Simulation summary

r2SCAN+rVV10 run on Y₆PdBr₁₀ in P-1 finished: Y rms displacement from equilibrium along a, ⟨u_a²⟩^(1/2), at 298 K = 0.111 Å, RMS atomic displacement (Y, b axis, 298 K) = 0.110 Å, rms thermal displacement of Y atoms parallel to c at 298 K = 0.109 Å, Pd rms displacement from equilibrium along a, ⟨u_a²⟩^(1/2), at 298 K = 0.096 Å, RMS atomic displacement (Pd, b axis, 298 K) = 0.091 Å, rms thermal displacement of Pd atoms parallel to c at 298 K = 0.092 Å
r2SCAN+rVV10 run on Sr3TeSe2 in P-3m1 finished: rms thermal displacement of Sr atoms parallel to c at 298 K = 0.100 Å, rms vibrational amplitude of strontium in a direction perpendicular to c at 298 K = 0.099 Å, rms thermal displacement of Te atoms parallel to c at 298 K = 0.096 Å, rms vibrational amplitude of tellurium in a direction perpendicular to c at 298 K = 0.099 Å, rms thermal displacement of Se atoms parallel to c at 298 K = 0.099 Å, rms vibrational amplitude of selenium in a direction perpendicular to c at 298 K = 0.097 Å
r2SCAN+rVV10 run on MgSn₃Te₄ in P4/mmm finished: rms thermal displacement of Mg atoms parallel to c at 298 K = 0.122 Å, rms vibrational amplitude of magnesium in a direction perpendicular to c at 298 K = 0.195 Å, rms thermal displacement of Sn atoms parallel to c at 298 K = 0.131 Å, rms vibrational amplitude of tin in a direction perpendicular to c at 298 K = 0.118 Å, rms thermal displacement of Te atoms parallel to c at 298 K = 0.108 Å, rms vibrational amplitude of tellurium in a direction perpendicular to c at 298 K = 0.107 Å
r2SCAN meta-GGA run on NdEr₃S₆ in P2₁/m finished: Nd rms displacement from equilibrium along a, ⟨u_a²⟩^(1/2), at 298 K = 0.082 Å, RMS atomic displacement (Nd, b axis, 298 K) = 0.075 Å, rms thermal displacement of Nd atoms parallel to c at 298 K = 0.083 Å, Er rms displacement from equilibrium along a, ⟨u_a²⟩^(1/2), at 298 K = 0.088 Å, RMS atomic displacement (Er, b axis, 298 K) = 0.081 Å, rms thermal displacement of Er atoms parallel to c at 298 K = 0.083 Å
r2SCAN+rVV10 run on CuInSnSe₄ in I-4 finished: rms thermal displacement of Cu atoms parallel to c at 298 K = 0.136 Å, rms vibrational amplitude of copper in a direction perpendicular to c at 298 K = 0.143 Å, rms thermal displacement of In atoms parallel to c at 298 K = 0.119 Å, rms vibrational amplitude of indium in a direction perpendicular to c at 298 K = 0.116 Å, rms thermal displacement of Sn atoms parallel to c at 298 K = 0.101 Å, rms vibrational amplitude of tin in a direction perpendicular to c at 298 K = 0.119 Å
r2SCAN meta-GGA run on tetragonal spinel LiZnNbO4 in P4322 finished: rms thermal displacement of O atoms parallel to c at 298 K = 0.084 Å, rms vibrational amplitude of oxygen in a direction perpendicular to c at 298 K = 0.084 Å
r2SCAN+U run on Li₂BaMnV₂O₈ in P-3 finished: rms thermal displacement of V atoms parallel to c at 298 K = 0.074 Å, rms vibrational amplitude of vanadium in a direction perpendicular to c at 298 K = 0.071 Å, rms thermal displacement of O atoms parallel to c at 298 K = 0.097 Å, rms vibrational amplitude of oxygen in a direction perpendicular to c at 298 K = 0.096 Å
r2SCAN meta-GGA run on Al₂CO in R-3m finished: rms thermal displacement of Al atoms parallel to c at 298 K = 0.061 Å, rms vibrational amplitude of aluminum in a direction perpendicular to c at 298 K = 0.060 Å, rms thermal displacement of C atoms parallel to c at 298 K = 0.067 Å, rms vibrational amplitude of carbon in a direction perpendicular to c at 298 K = 0.056 Å, rms thermal displacement of O atoms parallel to c at 298 K = 0.057 Å, rms vibrational amplitude of oxygen in a direction perpendicular to c at 298 K = 0.070 Å